Simulation summary

Bi$_{4}$ZrHf in P2/m, #10 by r²SCAN+rVV10 -> hyperbolic bandwidth 0.30 eV, average interband ε₂ between 800 and 2500 nm 19
Cr in Pm-3n by r²SCAN -> average QTAIM charge of Cr 0.00 e
Ti$_{2}$Pb$_{3}$O$_{7}$ in I4/mmm, #139 by r²SCAN -> Ti-site V$_{zz}$ -0.49 ×10²¹ V/m², electric field gradient asymmetry η at the titanium nucleus 0.00, Ti quadrupolar coupling magnitude 2.91 MHz, position of the highest-frequency peak in the titanium NQR spectrum 0.624 MHz
calcium zirconate in P4/mbm, #127 by HSE06 -> theoretical band gap 4.87 eV
film of TaN (10$\bar{1}$0) (P$\bar{6}$m2) on CuScO$_{2}$ (10$\bar{1}$0) by r²SCAN+rVV10 -> shortest interatomic distance across the interface 2.14 Å, interface dipole potential step ΔV 0.758 eV
Au$_{2}$MgBa in Pnma, #62 by r²SCAN -> distance between the nearest magnesium and gold atoms 2.72 Å, distance between the nearest barium and gold atoms 3.38 Å
Y$_{6}$Sr$_{7}$SF$_{30}$ in R$\bar{3}$, #148 by r²SCAN shifted to the HSE06 gap -> energy at which direct absorption first reaches 1 per micrometre 6.76 eV, theoretical absorption onset energy minus bandgap 0.00 eV, energy at which direct absorption first reaches 10 per micrometre 6.76 eV, direct optical absorption coefficient α at λ = 589 nm 0.00 per μm, theoretical maximum power conversion efficiency of a 0.5 μm thick solar cell from direct absorption 0.0 %
ZnPt$_{4}$Y$_{2}$Ge$_{3}$ in P$\bar{4}$m2, #115 by r²SCAN -> product of resistivity and electron mean free path along the least favourable axis 28.9 ×10⁻¹⁶ Ω m²